Simulation summary

trigonal GdTiTaO₆ (gadolinium titanium tantalate) (No. 149) by HSE06 -> unit cell volume 114.3 Å³, number of formula units Z 1